tetragonal TiNbGa₆ in P4/mmm | DFT-r2SCAN | unit cell volume (Z = 1): 124.4 Å³ | volume per atom: 15.55 Å³
rhombohedral ordered CsI₂.₅Cl₀.₅ in R3̄m | DFT-PBEsol | unit cell volume (hexagonal axes): 1042 Å³ | number of atoms in the cell: 24 | volume per atom: 43.42 Å³
ZrSnO4 in I41md | rigid-ion Morse (force field) | unit cell volume: 297.6 Å³ | number of formula units Z: 4
Co2IrO4 in Pnnm | r²SCAN+U | unit cell volume (14 atoms): 156.5 Å³
monoclinic mercury(II) molybdate in P2/c | WC | unit cell volume (12 atoms): 153.4 Å³
tetragonal RbCuC₂ in P4₂/mmc | MS2 | unit cell volume: 201.9 Å³ | number of atoms in the cell: 8 | volume per atom: 25.24 Å³
orthorhombic Co₂NiSi₆ in Cmcm | DFT-PBEsol | unit cell volume (36 atoms): 453.4 Å³
alpha-magnesium antimonide | r²SCAN+rVV10 | unit cell volume (5 atoms): 129.6 Å³
monoclinic Ta₂Nb₃Fe in Cm | DFT-PBEsol | unit cell volume: 195.9 Å³ | number of formula units Z: 2
orthorhombic CuSbSF₂ in Cmcm | PET-MAD-S 1.6 (machine-learned potential) | unit cell volume (20 atoms): 346.0 Å³ | volume per atom: 17.30 Å³
rhombohedral Zn₂Pb₃S₃Se₂ in R3̄m | PET-MAD-S 1.6 (machine-learned potential) | unit cell volume (hexagonal axes, 30 atoms): 694.4 Å³
tetragonal Sr₂CuInO₃S in P4/nmm | LDA+U | unit cell volume (Z = 2): 248.2 Å³
TaWIr2 in P4/mmm | DFT-PBEsol | unit cell volume: 60.70 Å³ | number of formula units Z: 1
ThCu2Sn2 in P4/nmm | PET-MAD-S 1.6 (machine-learned potential) | unit cell volume: 207.6 Å³ | number of formula units Z: 2 | volume per atom: 20.76 Å³
rhombohedral ordered Mg₂Ge₀.₅Si₀.₅ in R3̄m | r²SCAN+rVV10 | unit cell volume (hexagonal axes, 18 atoms): 382.3 Å³ | volume per atom: 21.24 Å³
trigonal ThAlSi₂ in P3̄m1 | DFT-r2SCAN | unit cell volume: 166.8 Å³ | number of formula units Z: 2
tetragonal Sr₂Mg₄GaSn₃ in P4̄m2 | DFT-r2SCAN | unit cell volume: 270.0 Å³ | number of formula units Z: 1 | volume per atom: 27.00 Å³
tetragonal Sr₇NiSn₈O₂₄ in P4mm | r²SCANh | unit cell volume (40 atoms): 527.2 Å³
NaHg2GaS4 in I-42m | revTPSS | unit cell volume (Z = 2): 398.5 Å³ | volume per atom: 24.91 Å³
InAl2PAs2 in I-4m2 | GFN1-xTB (tight binding) | unit cell volume (Z = 2): 279.2 Å³
Mg2PtSn in P63/mmc | DFT-HSE06 | unit cell volume: 155.4 Å³ | number of formula units Z: 2
triclinic Cs₂KRbAgAuP₂ in P1 | AM05 | unit cell volume: 256.5 Å³ | number of atoms in the cell: 8 | volume per atom: 32.07 Å³
monoclinic LaTa₂W₂O₁₁ClF in P2₁/m | r²SCAN+D4 | unit cell volume (Z = 2): 548.3 Å³ | volume per atom: 15.23 Å³
orthorhombic Nb₃Pd in Cmmm | DFT-PBEsol | unit cell volume: 133.4 Å³ | number of formula units Z: 2
tetragonal Zr₂TaAuN in P4/mmm | AM05 | unit cell volume: 81.77 Å³ | number of formula units Z: 1
orthorhombic Tl₂ScIO₈ in Cmmm | DFT-r2SCAN | unit cell volume (Z = 2): 321.1 Å³
RbLuSe2 in R-3m | PBE+D3(BJ) | unit cell volume (hexagonal axes, 12 atoms): 347.3 Å³
orthorhombic Y₂RuNiGe₄ in Amm2 | vdW-DF2 | unit cell volume (Z = 2): 326.4 Å³
triclinic Ag₃ZnIn in P1̄ | DFT-r2SCAN | unit cell volume: 177.1 Å³ | number of formula units Z: 2
hexagonal HfTaNi₆ in P6̄m2 | r²SCAN+rVV10 | unit cell volume (8 atoms): 97.12 Å³ | volume per atom: 12.14 Å³
trigonal Pd₂Tl₃ in P3̄m1 | DFT-HSE06 | unit cell volume: 111.3 Å³ | number of formula units Z: 1
monoclinic Sc₆BC in P2/m | DFT-r2SCAN | unit cell volume: 165.2 Å³ | number of atoms in the cell: 8